Calculated properties

ZnGa2SiN4 in Pmn21 was studied in DFT-r2SCAN, where its ρ_calc equals 5.55 g/cm³, its formation energy with respect to competing phases equals 1 meV/atom and its cohesive energy equals 4.68 eV per atom. tetragonal Li4RhH4 in I4/m, No. 87 was studied in r2SCAN+rVV10, where its ρ_calc equals 2.84 g/cm³, its formation energy with respect to competing phases equals -12 meV/atom, its cohesive energy equals 2.86 eV per atom and its total DOS at the Fermi energy equals 0.13 per eV per atom. As measured, it has a density of 2.707 g/cm³ (tetragonal, single crystal, single-crystal X-ray diffraction). SrPdAg in P-6m2 was studied in DFT-r2SCAN, where its ρ_calc equals 6.71 g/cm³, its formation energy with respect to competing phases equals 68 meV/atom, its cohesive energy equals 3.33 eV per atom and its total DOS at the Fermi energy equals 0.30 per eV per atom. AlB2-type TbB2 was studied in DFT-PBE, where its ρ_calc equals 8.13 g/cm³, its formation energy with respect to competing phases equals 31 meV/atom and its total DOS at the Fermi energy equals 0.36 per eV per atom. Experimentally, TbB2 (P6/mmm) has a density of 8.34 g/cm³ (AlB2 type, calculated from lattice constants). Within DFT-PBE, tetragonal MgH2P2O5 in I4_1, No. 80 is found to have a ρ_calc of 0.88 g/cm³, a formation energy with respect to competing phases of 37 meV/atom and a cohesive energy of 4.68 eV per atom. monoclinic PoTe2O6 in P2_1/c, No. 14 was studied in r2SCAN+D4, where its ρ_calc equals 7.51 g/cm³ and its formation energy with respect to competing phases equals 77 meV/atom. cubic Ca3AsBr3 in Pm-3m, No. 221 was studied in r2SCAN+rVV10, where its ρ_calc equals 3.54 g/cm³, its formation energy with respect to competing phases equals -13 meV/atom and its cohesive energy equals 4.07 eV per atom. Within DFT-r2SCAN, cubic LaAuBi in F-43m, No. 216 is found to have a ρ_calc of 10.00 g/cm³, a cohesive energy of 4.06 eV per atom and a total DOS at the Fermi energy of 0.731 per eV per atom. tetragonal BeCl2 in P-4m2, No. 115 was studied in r2SCAN+rVV10, where its ρ_calc equals 2.28 g/cm³ and its cohesive energy equals 3.85 eV per atom. Experiment gives BeCl2 (phase not stated) a cohesive energy of 245.4 kcal/mol (298 K). Experiment gives BeCl2 (α' (metastable, orthorhombic body-centred, SiS2 type), Ibam) a density of 1.899 g/cm³. rhombohedral Li6Mg3Bi4 in R3m, No. 160 was studied in DFT-r2SCAN, where its ρ_calc equals 5.07 g/cm³, its formation energy with respect to competing phases equals 16 meV/atom and its cohesive energy equals 2.38 eV per atom. Within r2SCAN+rVV10, trigonal Ca2NbON2 in P-3m1, No. 164 is found to have a ρ_calc of 4.83 g/cm³, a formation energy with respect to competing phases of 33 meV/atom, a cohesive energy of 5.97 eV per atom and a total DOS at the Fermi energy of 0.29 per eV per atom. Rh2MnAl in Fm-3m was studied in DFT-r2SCAN, where its ρ_calc equals 8.79 g/cm³, its cohesive energy equals 5.27 eV per atom and its total DOS at the Fermi energy equals 0.466 per eV per atom.